r²SCAN+rVV10 predicts that LaRh3Ga2 (space group P6/mmm) (wavelength: 633, thickness: 10) has a C* value in CIELAB colour space of 16, a flat-surface solar absorptance of 37 %, a light transmittance τ_v of a layer of thickness 10 nm under daylight illumination of 25 %, a hyperbolic bandwidth of 0.00 eV and a polarised reflectance contrast ΔR at 633 nm of 28 points.
PBEsol predicts that HfSiSe (space group P4/nmm) (wavelength: 633, thickness: 10) has a C* value in CIELAB colour space of 0.00, a flat-surface solar absorptance of 52 %, a daylight transmission through a film of thickness 10 nm of 29 % and a hyperbolic bandwidth of 0.02 eV.
r²SCAN predicts that Ba4PtGa2 (space group P-3m1) (wavelength: 633, thickness: 10) has a C* value in CIELAB colour space of 12, a flat-surface solar absorptance of 53 %, a light transmittance τ_v of a layer of thickness 10 nm under daylight illumination of 45 %, a hyperbolic bandwidth of 0.00 eV and a polarised reflectance contrast ΔR at 633 nm of 12 points.
PBEsol predicts that Ir4ZnB3 (space group Pmmm) (wavelength: 633, thickness: 10) has a C* value in CIELAB colour space of 2, a flat-surface solar absorptance of 45 %, a light transmittance τ_v of a layer of thickness 10 nm under daylight illumination of 28 %, a hyperbolic bandwidth of 0.00 eV, a polarised reflectance contrast ΔR at 633 nm of 13 points and a volume-normalized absorption cross-section of a small spherical particle in water, averaged over λ = 400–700 nm of 13.2 μm² per μm³.
PBEsol predicts that Ti2B3 (space group Cmcm) (wavelength: 450, thickness: 10) has a C* value in CIELAB colour space of 2, a flat-surface solar absorptance of 46 %, a light transmittance τ_v of a layer of thickness 10 nm under daylight illumination of 21 %, a hyperbolic bandwidth of 0.00 eV and a polarised reflectance contrast ΔR at 450 nm of 4 points.
r²SCAN+rVV10 predicts that BaIr (space group P63/mmc) (wavelength: 633, thickness: 10) has a C* value in CIELAB colour space of 6, a flat-surface solar absorptance of 53 %, a daylight transmission through a film of thickness 10 nm of 50 % and a hyperbolic bandwidth of 1.54 eV.
PBEsol predicts that Pd5Cd4Si (space group P4/mmm) (wavelength: 633, thickness: 10) has a C* value in CIELAB colour space of 11, a flat-surface solar absorptance of 33 %, a light transmittance τ_v of a layer of thickness 10 nm under daylight illumination of 40 %, a hyperbolic bandwidth of 0.00 eV, a polarised reflectance contrast ΔR at 633 nm of 15 points and a volume-normalized absorption cross-section of a small spherical particle in water, averaged over λ = 400–700 nm of 27.1 μm² per μm³.
PBE predicts that AcSiBr (space group P-3m1) (wavelength: 633, thickness: 10) has a C* value in CIELAB colour space of 11, a flat-surface solar absorptance of 54 %, a light transmittance τ_v of a layer of thickness 10 nm under daylight illumination of 54 %, a hyperbolic bandwidth of 0.40 eV and a polarised reflectance contrast ΔR at 633 nm of 10 points.
PBEsol predicts that ZrNb3Al2C2 (space group P3m1) (wavelength: 450, thickness: 10) has a C* value in CIELAB colour space of 1, a flat-surface solar absorptance of 47 %, a light transmittance τ_v of a layer of thickness 10 nm under daylight illumination of 25 %, a hyperbolic bandwidth of 0.00 eV and a polarised reflectance contrast ΔR at 450 nm of 2 points.
PBEsol predicts that SrMg2Cd2 (space group I4/mmm) (wavelength: 300, thickness: 10) has a C* value in CIELAB colour space of 5, a flat-surface solar absorptance of 26 %, a light transmittance τ_v of a layer of thickness 10 nm under daylight illumination of 36 %, a hyperbolic bandwidth of 0.00 eV and a polarised reflectance contrast ΔR at 300 nm of 4 points.
PBE predicts that SrPt2Si2 (space group I4/mmm) (wavelength: 800, thickness: 10) has a C* value in CIELAB colour space of 24, a flat-surface solar absorptance of 38 %, a light transmittance τ_v of a layer of thickness 10 nm under daylight illumination of 50 %, a hyperbolic bandwidth of 0.00 eV and a polarised reflectance contrast ΔR at 800 nm of 4 points.
r²SCAN gives HfMnB4 (space group Cmmm) (wavelength: 633, thickness: 10) a C* value in CIELAB colour space of 5, a flat-surface solar absorptance of 45 %, a light transmittance τ_v of a layer of thickness 10 nm under daylight illumination of 28 %, a hyperbolic bandwidth of 0.00 eV and a polarised reflectance contrast ΔR at 633 nm of 9 points.